First-principles data

| crystal | symmetry | functional | result |
|---|---|---|---|
| Sr3CaO4 | Pm-3m, #221 | r2SCAN | static dielectric constant 39.1 |
| Nb2IrGa3 | P63/mmc, #194 | r2SCAN | nearest neighbours (Ga–Ga) 2.49 Å; nearest neighbours (Ir–Ga) 2.52 Å; nearest neighbours (Nb–Nb) 2.82 Å |
| Ca5Bi6O8Br12 | Immm, #71 | r2SCAN | theoretical least direct gap 3.28 eV; theoretical band gap with spin-orbit coupling 2.65 eV |
| CaCu5In | R-3m | r2SCAN | plasma frequency 4.69 eV; rms Fermi velocity 5.96 ×10⁵ m/s; resistivity times mean free path 14.2 ×10⁻¹⁶ Ω m²; lowest plasma frequency 4.08 eV; highest plasma frequency 5.70 eV; resistivity times mean free path along best axis 10.3 ×10⁻¹⁶ Ω m² |